DFT-r2SCAN gives Ni<sub>2</sub>SiZr<sub>2</sub> (No. 71) a formation energy of -0.7 eV per atom.
r²SCAN+U predicts that Cr<sub>3</sub>Nb<sub>2</sub>O<sub>16</sub>Ti<sub>3</sub> (No. 1) has a formation energy of -2.8 eV per atom.